With r2SCAN+rVV10, we obtain for C15H10CsNO4 (#4) a volume of the conventional unit cell of 624.3 Å³ and a number of formula units Z of 2. With optB88-vdW, we obtain for NiAg2Sn4 (C2/m) a volume of the conventional unit cell of 315.6 Å³, a number of atoms in the cell of 14 and a volume per atom of 22.54 Å³. With r2SCAN+rVV10, we obtain for the bismuth copper indium oxide Bi2CuInO6 (#61) a volume of the conventional unit cell of 1081 Å³ and a number of formula units Z of 8. With rVV10, we obtain for B2NAs (#12) a volume of the conventional unit cell (Z = 4) of 181.1 Å³.